Computed values

ZrNb4 (C2/m); r²SCAN; elastic constant C46: -19.5 GPa
KSn(C2O4)F (P21/c); r2SCAN+rVV10; elastic constant C44: 17.6 GPa; elastic constant C55: 14.1 GPa; elastic constant C66: 8.2 GPa; elastic constant C15: 2.4 GPa; elastic constant C25: -3.4 GPa; elastic constant C35: -11.4 GPa
LaMg11Al (C2/m); r²SCAN; elastic constant C46: -0.2 GPa
NiPdCuZn (F-43m, no. 216); r²SCAN; elastic constant C11: 204 GPa; elastic constant C12: 160 GPa; elastic constant C44: 98.7 GPa
La4NiIr (C2/m, no. 12); r²SCAN; elastic constant C44: 13.3 GPa; elastic constant C55: 16.2 GPa; elastic constant C66: 14.1 GPa; elastic constant C15: -6.1 GPa; elastic constant C25: 1.3 GPa; elastic constant C35: -6.0 GPa
ZrVMo (Imma, no. 74); r²SCAN; elastic constant C44: 50.2 GPa; elastic constant C55: 39.2 GPa; elastic constant C66: 40.0 GPa
Zr3Al2O (P4_132, no. 213); r²SCAN; elastic constant C11: 269 GPa; elastic constant C12: 81.4 GPa; elastic constant C44: 90.6 GPa
KCN4HO5 (Cc, no. 9); r²SCAN; elastic constant C11: 44.0 GPa; elastic constant C12: 11.0 GPa; elastic constant C13: 10.5 GPa; elastic constant C22: 34.4 GPa; elastic constant C23: 20.6 GPa; elastic constant C33: 20.0 GPa